Crystal  Space group  Method  Mean α_L (r²SCAN, 300–1000 K) [10⁻⁶/K]  Thermal pressure coefficient αK_T at 300 K calculated with r²SCAN [MPa/K]  Thermodynamic Gruneisen parameter γ_th at T = 300 K from the r2SCAN meta-GGA  Direction-averaged linear CTE at 300 K (r2SCAN+rVV10) [10⁻⁶/K]
Bi3Sb  R3m, no. 160  r2SCAN+rVV10, quasi-harmonic to first order  11.9  1.12  0.94  11.97